Calculated properties

With r2SCAN+rVV10, we obtain for K3Ge2I7 (I4/mmm) a unit cell volume of 982.1 Å³ and a number of formula units Z of 2.
Calculations on Fe16Hf3Sc4Zr (R3m, no. 160) with r2SCAN yield a unit cell volume (hexagonal axes) of 1048 Å³ and a number of formula units Z of 3.
With GAM, we obtain for BiCuO2 (R-3m, no. 166) a unit cell volume (hexagonal axes, Z = 3) of 219.6 Å³.
With PET-MAD-S 1.6 (machine-learned potential), we obtain for NRu2 (R-3m, no. 166) a unit cell volume (hexagonal axes) of 97.89 Å³ and a number of formula units Z of 3.
With r2SCAN+D3(BJ), we obtain for CaH6Ti (R-3m, no. 166) a unit cell volume (hexagonal axes, Z = 3) of 224.0 Å³ and a volume per atom of 9.333 Å³.
With r2SCAN, we obtain for Fe3Co3Si2 (R3m) a unit cell volume (hexagonal axes) of 260.4 Å³ and a number of formula units Z of 3.
Calculations on AgIn2Pt (P4/mmm, no. 123) with SCAN+rVV10 yield a unit cell volume of 72.43 Å³ and a number of formula units Z of 1.
With r2SCAN+U, we obtain for AlFe3Li4O8 (R-3m, no. 166) a unit cell volume (hexagonal axes, Z = 3) of 425.8 Å³.